DFT results

With r2SCAN shifted to the HSE06 gap, we obtain for Ca₂AgSbO₆ (space group P2₁/m, monoclinic) a long-wavelength refractive index of 2.40, a high-frequency dielectric constant of 5.78, a refractive index at 589 nm of 3.04, a double refraction at long wavelengths of 0.767, a double refraction for 589 nm light of 1.848 and an optical absorption edge at 1 μm⁻¹ (direct transitions only) of 1.78 eV.

Calculations on double perovskite cesium sodium scandium chloride (space group Fm-3m, cubic) with hybrid DFT (HSE06) (remark: doubtful) yield a hole effective mass (harmonic mean over directions) of 1.804 m0.

Calculations on Sr₄AlNbO₈ (space group P2₁/c, monoclinic) with DFT (r2SCAN) yield a mean Bader basin volume V_Bader of Sr of 16.8 Å^3, a mean Bader basin volume V_Bader of Al of 3.6 Å^3, a mean Bader basin volume V_Bader of Nb of 8.8 Å^3 and a mean Bader basin volume V_Bader of O of 15.6 Å^3.

With HSE06 + spin-orbit coupling, we obtain for electron transport in Ag₄ZrSe₄ (space group I-42m, tetragonal) a Seebeck coefficient at 900 K and a carrier concentration of 1e+18 cm⁻³ of -506 uV/K, a Seebeck coefficient at 900 K and a carrier concentration of 1e+19 cm⁻³ of -311 uV/K and a Seebeck coefficient at 900 K and a carrier concentration of 1e+20 cm⁻³ of -136 uV/K.